Compound & Space group & Method & Remark & Most imaginary phonon frequency [cm-1] & Highest phonon frequency [cm-1] \\
\hline
BiInWO6 & P-31c & r²SCAN & has imaginary modes & -83 & 782 \\